{"formula": "Sr10Ni5O19", "sg": "C2/m", "xc": "r2SCAN", "total magnetic moment per formula unit [μB]": 0.00}
{"formula": "tetragonal Nb3Ge2", "sg": "P4/mbm", "xc": "PBEsol", "magnetic moment per formula unit [μB]": 0.00}
{"formula": "tetragonal KNa2NiO2", "sg": "I4/mmm", "xc": "HISS", "remark": "other calculations of this phase find no net moment", "total magnetic moment per formula unit [μB]": 1.00}
{"formula": "orthorhombic FeRhO4", "sg": "Cmmm", "xc": "r2SCAN+U", "magnetic moment per formula unit [μB]": 0.00}
{"formula": "monoclinic NbMoTe4", "sg": "Cm", "xc": "rev-vdW-DF2", "total magnetic moment per formula unit [μB]": 0.00}
{"formula": "NiVO2", "sg": "R-3m", "xc": "r2SCAN+U", "total spin moment per formula unit [μB]": 0.00}
{"formula": "rhombohedral Rb2GeTeO6", "sg": "R3", "xc": "r2SCAN", "magnetic moment [μB/formula unit]": 0.00}
{"formula": "trigonal LiCaAg2P2", "sg": "P-3m1", "xc": "r2SCAN", "total magnetic moment per formula unit [μB]": 0.00}